{"formula": "NbAl2", "sg": "P6/mmm, no. 191", "xc": "PBE", "cell volume V (Z = 1) [Å³]": 49.17}
{"formula": "Ba2LaNbO6", "sg": "C2/m", "xc": "PBEsol", "cell volume V [Å³]": 316.4, "number of atoms in the cell": 20}
{"formula": "ZrMoN", "sg": "P4/nmm, no. 129", "xc": "r2SCAN", "cell volume V (6 atoms) [Å³]": 80.75}
{"formula": "YBeAlO4", "sg": "Pnma, no. 62", "xc": "r2SCAN", "cell volume V [Å³]": 292.0, "number of atoms in the cell": 28, "volume per atom [Å³]": 10.43}
{"formula": "Rb2NaSbO4", "sg": "I-4, no. 82", "xc": "B1WC", "cell volume V (16 atoms) [Å³]": 312.8}
{"formula": "Tl2NiH4", "sg": "I4/mmm, no. 139", "xc": "r2SCAN", "cell volume V [Å³]": 200.3, "number of atoms in the cell": 14}
{"formula": "BAs", "sg": "P6_3/mmc, no. 194", "xc": "PBEsol", "cell volume V (4 atoms) [Å³]": 49.00, "volume per atom [Å³]": 12.25}
{"formula": "K2PdS2", "sg": "Cmc21", "xc": "r²SCAN-L", "cell volume V (20 atoms) [Å³]": 497.3, "volume per atom [Å³]": 24.86}
{"formula": "Ba2CaNi3Sn3Ge6", "sg": "Fmm2, no. 42", "xc": "r2SCAN", "cell volume V (60 atoms) [Å³]": 1286, "volume per atom [Å³]": 21.43}
{"formula": "BaSrZr2O6", "sg": "Amm2", "xc": "PBEsol", "cell volume V (20 atoms) [Å³]": 287.9}
{"formula": "CdZnS2", "sg": "Pm, no. 6", "xc": "PBEsol", "cell volume V [Å³]": 350.7, "number of formula units Z": 4, "volume per atom [Å³]": 21.92}
{"formula": "wurtzite CuCl", "sg": "P6_3mc, no. 186", "xc": "PET-MAD-S 1.6+D3(BJ) (machine-learned potential)", "cell volume V [Å³]": 75.12, "number of atoms in the cell": 4}
{"formula": "SrTlPb", "sg": "P6_3/mmc, no. 194", "xc": "r2SCAN", "cell volume V (6 atoms) [Å³]": 196.9}
{"formula": "α-Sc", "xc": "r2SCAN", "cell volume V (2 atoms) [Å³]": 49.82}
{"formula": "Cu4MgSe2S", "sg": "R-3m", "xc": "HSEsol", "cell volume V (hexagonal axes) [Å³]": 386.6, "number of formula units Z": 3}
{"formula": "Si", "xc": "optB88-vdW", "cell volume V (8 atoms) [Å³]": 168.4}